Computed values

According to DFT (r2SCAN), Pd2InF8 [C2/m, #12] has a unit cell volume of 300.3 Å³ and a number of atoms in the cell of 22. At the DFT (PBEsol) level, Na2AgCl3 [Immm, #71] shows a unit-cell volume of 255.5 Å³ and a number of atoms in the cell of 12. According to r2SCAN+rVV10, LiZnTiWO6 [R3, #146] has a unit cell volume (hexagonal axes, 30 atoms) of 306.9 Å³. According to DFT (r2SCAN), Mo2N (dimolybdenum nitride) [Cmcm, #63] has a unit cell volume (12 atoms) of 143.9 Å³.